{"formula": "PdFe7", "sg": "Im-3m, no. 229", "xc": "WC", "magnetic moment per formula unit [μB]": 16.89}
{"formula": "Nd6IrTe5", "sg": "C2/m", "xc": "r²SCAN+rVV10", "remark": "4f moments left out; the magnetic order is undecided", "magnetic moment per formula unit [μB]": 0.95}
{"formula": "Ag16Cd7PdGe8S32", "sg": "P1", "xc": "r²SCANh", "remark": "the magnetic order is undecided", "magnetic moment per formula unit [μB]": 2.00}
{"formula": "AlGa2Ni4Gd", "sg": "R-3m, no. 166", "xc": "PBEsol+SOC", "remark": "another spin order may be lower", "magnetic moment per formula unit [μB]": 7.07}